At the PET-OMAD-S (machine-learned potential) level, Al$_{2}$GaP$_{3}$ (space group P3m1) shows an entropy at 298.15 K of 141.18 J/(mol K).

According to PET-OMAD-S (machine-learned potential), CdMgSe$_{2}$ (space group P3m1) has an entropy at 298.15 K of 156.80 J/(mol K).

According to GGA-PBEsol, CaAl2Si2-type Mg$_{2}$BaAs$_{2}$ has an entropy at 298.15 K of 171.95 J/(mol K).

According to PET-OMAD-S (machine-learned potential), WMo3 (space group P4/mmm) has an entropy at 298.15 K of 120.28 J/(mol K).

At the GGA-PBEsol level, Cd3SnSe4 (space group P4/mmm) shows an entropy at 298.15 K of 362.56 J/(mol K).

At the GGA-PBEsol level, YTlS$_{2}$ (space group R$\bar{3}$m) shows an entropy at 298.15 K of 155.00 J/(mol K).

According to GGA-PBEsol, D022 Al$_{3}$Nb has an entropy at 298.15 K of 88.84 J/(mol K).

At the PET-OMAD-S (machine-learned potential) level, HgCdSSe (space group P3m1) shows an entropy at 298.15 K of 176.08 J/(mol K).

At the GGA-PBEsol level, cassiterite (SnO$_{2}$) (started as rutile) shows an entropy at 298.15 K of 56.10 J/(mol K). In the lab, it shows a standard entropy of 49 J/(mol K) (298 K).

At the GGA-PBEsol level, Al$_{2}$ScN$_{3}$ (space group P3m1) shows an entropy at 298.15 K of 76.50 J/(mol K).

At the GGA-PBEsol level, delafossite AlCuO$_{2}$ (space group R$\bar{3}$m) (at 4 GPa) shows an entropy at 298.15 K of 63.44 J/(mol K). Experiment gives AlCuO2 (R-3m) at ambient pressure a standard entropy of 16 cal/(mol K) (298 K).

According to PET-OMAD-S (machine-learned potential), LiPt (space group P-6m2) has an entropy at 298.15 K of 56.26 J/(mol K).

At the PET-OMAD-S (machine-learned potential) level, AlGaN$_{2}$ (space group R$\bar{3}$m) shows an entropy at 298.15 K of 59.40 J/(mol K).

At the PET-OMAD-S (machine-learned potential) level, Al2AsP (space group P3m1) shows an entropy at 298.15 K of 100.56 J/(mol K).

At the PET-OMAD-S (machine-learned potential) level, tetragonal MgH$_{2}$ shows an entropy at 298.15 K of 32.58 J/(mol K). Experiment gives MgH2 (P42/mnm) a standard entropy of 31.1 J/(mol K) (single crystal, 298 K).

At the GGA-PBEsol level, hexagonal NiSe (space group P63/mmc) shows an entropy at 298.15 K of 72.74 J/(mol K). Measurements on NiSe (phase not stated) find a standard entropy of 75.2 J/(mol K) (298 K).

According to GGA-PBEsol, hexagonal-diamond Ge (space group P6$_{3}$/mmc) (at 3 GPa) has an entropy at 298.15 K of 31.86 J/(mol K). Experimentally, Ge (diamond cubic, Fd-3m) at ambient pressure has a standard entropy of 7.432 cal/(mol K) (298.15 K).

According to GGA-PBEsol, hexagonal MgB$_{2}$ has an entropy at 298.15 K of 34.68 J/(mol K). As measured, it has a standard entropy of 8.6 cal/(mol K) (298 K).

At the GGA-PBEsol level, WC-type MoC shows an entropy at 298.15 K of 26.28 J/(mol K). Measurements on MoC (phase not stated) find a standard entropy of 34.309 J/(mol K) (298 K).

According to GGA-PBEsol, Al$_{2}$InP$_{2}$N (space group P3m1) has an entropy at 298.15 K of 132.78 J/(mol K).

According to PET-OMAD-S (machine-learned potential), AlGa$_{2}$P$_{3}$ (space group P3m1) has an entropy at 298.15 K of 152.04 J/(mol K).

At the GGA-PBEsol level, AlB2-type VB$_{2}$ (space group P6/mmm) shows an entropy at 298.15 K of 30.69 J/(mol K). In experiments on it, the standard entropy is 30.12 J/(mol K) (298.15 K).

At the GGA-PBEsol level, AlBAs$_{2}$ (space group P$\bar{4}$m2) shows an entropy at 298.15 K of 90.60 J/(mol K).

At the PET-OMAD-S (machine-learned potential) level, TaMo3 (space group P4/mmm) shows an entropy at 298.15 K of 121.32 J/(mol K).

According to PET-OMAD-S (machine-learned potential), SrZn2N2 (space group P-3m1) has an entropy at 298.15 K of 124.55 J/(mol K).

At the GGA-PBEsol level, ZrSiO (space group P4/nmm) shows an entropy at 298.15 K of 61.68 J/(mol K).

According to PET-OMAD-S (machine-learned potential), InN has an entropy at 298.15 K of 46.90 J/(mol K). In the lab, it shows a standard entropy of 43.5 J/(mol K) (hexagonal, 298 K).

According to DFT-LDA, ZnGeN2 (space group R-3m) has an entropy at 298.15 K of 78.36 J/(mol K).

At the GGA-PBEsol level, BiKS$_{2}$ (space group R$\bar{3}$m) shows an entropy at 298.15 K of 152.08 J/(mol K).

At the GGA-PBEsol level, GaYN$_{2}$ (space group P3m1) shows an entropy at 298.15 K of 85.96 J/(mol K).

According to GGA-PBEsol, Al3P2Sb (space group P3m1) has an entropy at 298.15 K of 154.02 J/(mol K).

According to GGA-PBEsol, ZnBeS$_{2}$ (space group R3m) has an entropy at 298.15 K of 88.44 J/(mol K).